Computed values

r²SCAN run on Ca5Ga6O14(010) slab [#36], terminated by 2 O (out of CaO2), with O, half a plane of Ga, Ca (out of CaO2) and 2 O beneath finished: shift of the outer O atoms toward the vacuum, relative to the slab midplane = -0.32 Å
r²SCAN run on TbPS4(213) slab [#142], terminated by S (out of PS), with 2 S (out of Tb2S2), S, 2 S, 2 Tb (out of Tb2S2), P (out of PS) and P3S3 beneath finished: shift of the outer S atoms toward the vacuum, relative to the slab midplane = -0.42 Å